Calculated properties

Formula	Space group	Method	Result
Ti3Sb	Pm-3n	DFT-HSE06	cell volume 139.3 Å³; number of atoms in the cell 8
Na4OBr2	I4/mmm	DFT-PBEsol	cell volume (Z = 2) 300.6 Å³; volume per atom 21.47 Å³
Ni2PtRuZr2Si4	C222	MACE-MPA-0 (machine-learned potential)	cell volume (20 atoms) 295.9 Å³
Ni4GeSi	Pmmn	MACE-MPA-0 (machine-learned potential)	cell volume 137.0 Å³; number of formula units Z 2
ZnMgO2	C2/m	DFT-PBE	cell volume (24 atoms) 237.4 Å³
Cu2CdSnS2Se2	Pc	PET-MAD-S 1.6 (machine-learned potential)	cell volume (Z = 2) 365.2 Å³; volume per atom 22.82 Å³
Zn2TaTi3	P-3m1	DFT-r2SCAN	cell volume 96.02 Å³; number of atoms in the cell 6
Ta3VCr7Al	P3m1	DFT-r2SCAN	cell volume 162.8 Å³; number of formula units Z 1
Sn2NiAu	P-6m2	PET-OMat-S (machine-learned potential)	cell volume (Z = 2) 162.3 Å³
NbTaLi2O6	P4/m	SevenNet-l3i5 (machine-learned potential)	cell volume 117.5 Å³; number of atoms in the cell 10
Ti2CGe MAX phase	P63/mmc	MACE-MPA-0 (machine-learned potential)	cell volume (8 atoms) 107.0 Å³
LiScO2	P63/mmc	DFT-r2SCAN	cell volume 99.74 Å³; number of atoms in the cell 8